Computed values

Task: estimate the DFT-PBE result for AgFeC₂O₆ in R3̄ (remark: not the ground state).
Answer: magnetic moment per formula unit 5.0 μB

Task: estimate the DFT (r2SCAN) result for palladium diselenide (PdSe₂) in Pa3̄.
Answer: total spin moment 0.00 μB/formula unit

Q: What does SCAN give for GeSiS₄ in I4̄?
A: The net magnetic moment is 0.00 μB/formula unit.

Q: What does DFT (r2SCAN) give for the yttrium iron boride YFeB in P4/nmm (remark: doubtful: it relaxed to a cell whose proportions differ from the given one's by over 8%)?
A: The total magnetic moment is 1.63 μB/formula unit.

Task: estimate the r²SCAN+rVV10 result for the barium zinc antimonide BaZn₂Sb₂ in Pnma.
Answer: total spin moment 0.00 μB/formula unit

Task: estimate the DFT (r2SCAN) result for TiMnFeAl in F-43m (remark: doubtful).
Answer: M_tot 3.78 μB per formula unit

Task: estimate the r²SCAN+U result for the bismuth nickel protactinium oxide BiNiPaO₆ in P312.
Answer: net moment per formula unit 0.00 μB

Task: estimate the DFT (r2SCAN) result for the cesium copper chloride CsCuCl₂ in I4/mcm.
Answer: total magnetic moment 0.00 μB per formula unit

Q: What does DFT (r2SCAN) give for the palladium ruthenium fluoride PdRuF₆ in R3̄?
A: The total magnetic moment per formula unit is 0.00 μB.

Task: estimate the DFT (r2SCAN) result for LiBa₂Sn₆ intermetallic in Cmmm.
Answer: total spin moment 0.00 μB per formula unit

Task: estimate the DFT (r2SCAN) result for Li₂La₈Si₆O₂₄(O₂) in P6̄.
Answer: magnetic moment per formula unit 0.00 μB

Q: What does r²SCAN+U give for CuMnTe4O10 in P42/nbc?
A: The total spin moment is 0.00 μB/formula unit.

Task: estimate the r²SCAN+rVV10 result for the cesium thorium oxide Cs₂Th₂O₅ in C2/m.
Answer: net magnetic moment 0.00 μB per formula unit

Q: What does SCAN give for the lanthanum iron aluminum oxide La₃FeAl₂O₉ in P4/mmm (remark: another spin order may be lower)?
A: The M_tot is 2.33 μB per formula unit.

Task: estimate the r²SCAN+rVV10 result for kesterite Ag₂ZnSiS₄.
Answer: M_tot per f.u. 0.00 μB

Q: What does r²SCAN+rVV10 give for silica (SiO₂) in Cc?
A: The net moment is 0.00 μB/formula unit.

Q: What does DFT-PBEsol give for Mn4CuTe8 in F-43m (remark: another spin order may be lower)?
A: The total spin moment is 11.11 μB/formula unit.

Task: estimate the optB86b-vdW result for NaNbBr₂Cl₆ in P1̄.
Answer: magnetic moment 0.00 μB/formula unit

Task: estimate the DFT (r2SCAN) result for Ru2AlSi2 in P-3m1.
Answer: magnetic moment 0.00 μB per formula unit

Q: What does DFT-PBEsol give for the barium titanium manganese oxide Ba₂TiMnO₆ in P4/mmm (remark: not the ground state)?
A: The total spin moment is 3.03 μB per formula unit.

Q: What does PBEsol+SOC give for Y2Co2RhPb in C2/m (remark: another spin order may be lower)?
A: The total magnetic moment per formula unit is 0.79 μB.

Q: What does DFT (r2SCAN) give for LiBeB₄N₅ in Cmcm?
A: The net moment per formula unit is 0.00 μB.

Task: estimate the PBEsol+SOC result for the manganese iron germanide Mn₂FeGe in F4̄3m (remark: doubtful; other calculations of this phase find no net moment).
Answer: M_tot per f.u. 2.01 μB

Task: estimate the DFT-PBE result for Sr2OsH6 in Fm-3m.
Answer: magnetic moment per formula unit 0.00 μB